Simulation summary

Q: What does r2SCAN give for Si3P4 (I-42m, No. 121)?
A: The cell volume V (14 atoms) is 266.4 Å³.